r2SCAN predicts that Zn$_{9}$Hf$_{2}$Ca (space group R$\bar{3}$m, #166) has a mean Bader charge (Ca) of 1.35 e, a mean Bader charge (Hf) of 1.19 e and a mean Bader charge (Zn) of -0.41 e.
PET-OMat-S (machine-learned potential) gives Mn3Co5Pd2 (space group P3m1) an elastic constant C44 of 75.84 GPa, a Poisson's ratio (Hill average) of 0.272, a longitudinal speed of sound in a polycrystal of 5.469 km/s, a transverse speed of sound in a polycrystal of 3.061 km/s and an elastic Debye temperature of 446.6 K.
the RPA on formation and cohesion (on r2SCAN's orbitals) predicts that chalcopyrite magnesium silicon arsenide (space group I$\bar{4}$2d, #122) has a formation energy by the RPA of -0.41 eV per atom.
r2SCAN gives Sr3PdAu2 (space group Cmmm) a mean Bader charge (Sr) of 1.34 e, a mean Bader charge (Pd) of -1.36 e and a mean Bader charge (Au) of -1.33 e.
r2SCAN gives TlLiS$_{2}$ (space group Pna2$_{1}$, #33) a volume of 24 Å³/atom.
PET-OMat-S (machine-learned potential) predicts that LiLuSTe (space group R$\bar{3}$m, #166) has an elastic constant C44 of 25.28 GPa, a Poisson's ratio (Hill average) of 0.336, a longitudinal speed of sound in a polycrystal of 3.472 km/s, a transverse speed of sound in a polycrystal of 1.726 km/s and an elastic Debye temperature of 199.5 K.
r2SCAN predicts that AlGa$_{7}$As$_{8}$ (space group F$\bar{4}$3m, #216) has a shear modulus of 47 GPa and a Young's modulus of 117 GPa.
DD-r2SCANH predicts that AlGa$_{3}$P$_{2}$As$_{2}$ (space group Pmm2, #25) has a theoretical band gap of 2.1 eV.
r2SCAN+rVV10 predicts that IrCs$_{2}$Br$_{6}$ (space group Fm$\bar{3}$m, #225) has a volume of 33 Å³/atom.
r2SCAN+rVV10 gives Pd5TeSe12 (space group C2/m) a states at Fermi level with spin-orbit coupling of 0.17 per eV per atom.
MS0 gives CsRbCa2Sb2 (space group P4mm) a formation energy of -0.9 eV/atom.
HSE06 gives CsBa2Zn2F9 (space group R3m) a theoretical band gap of 7.4 eV.
HISS gives Ba$_{2}$B$_{10}$O$_{17}$ (space group P$\bar{1}$, #2) (single point on the r2SCAN geometry) a theoretical least direct gap of 8.67 eV.
r2SCAN predicts that FeCo5Al6As2 (space group Cm) has a largest atomic moment of 2.95 μB, a magnetisation of 0.00 T and a size of the spin polarisation at Fermi level of 0.00 %.
r2SCAN predicts that Sn$_{4}$Pt$_{3}$MgLa$_{2}$ (space group P$\bar{4}$m2, #115) has an electrons per atom (filled shells, La 5d) of 2.1, a band centre from the Fermi level (filled shells, La 5d) of -2.31 eV, an electrons per atom (filled shells, La 4f) of 0.2, a band centre from the Fermi level (filled shells, La 4f) of -1.60 eV, an electrons per atom (filled shells, Pt 5d) of 9.1 and a band centre from the Fermi level (filled shells, Pt 5d) of -3.51 eV.
r2SCAN+U gives NiBaF$_{5}$ (space group P2$_{1}$2$_{1}$2$_{1}$, #19) (absolute temperature 300 K) a cubic forces at classical thermal displacements percent of harmonic of 19, a four phonon percent of heat carrying phonons scattering of 8 and a tunnelling percent of conductivity of 18.
r2SCAN predicts that PdRh$_{5}$Ti$_{3}$ (space group P6$_{3}$/mcm, #193) has a colour CIELAB (L*) of 83, a colour CIELAB (a*) of 0.00, a colour CIELAB (b*) of 1 and a colour CIELAB (C*) of 1.
LDA predicts that Al$_{2}$In$_{2}$P$_{3}$As (space group R3m, #160) has a volume of 23 Å³/atom.
HSE06 gives Na6O24ScSi6Ta3 (space group P1, triclinic) a theoretical least direct gap of 5.60 eV.
r2SCAN gives BiGa2OF7 (space group Imm2) a highest polar longitudinal frequency of 717 cm-1.
MS-B86bl predicts that AuSrP (space group Cmcm, #63) has a volume of 24 Å³/atom.
r2SCAN with HSE06 band edges predicts that Si on Sb's site in NaBa4Sb3O12 (space group Im-3m) (in the growth that favours it most) (remark: further charges may be stable) has a formation energy with Fermi level in mid gap of 1.95 eV.
r2SCAN+U predicts that CsFeTi2O6 (space group C2/c) has an energy above hull of 89 meV/atom and a density of 3.79 g/cm³.
r2SCAN gives W2Mo8Cr (space group C2/m) a shear modulus of 127 GPa, a Young's modulus of 328 GPa, a Poisson ratio of 0.29, a density of 11.7 g/cm³, a hydrostatic bulk modulus of 257 GPa and a universal anisotropy index of 0.20.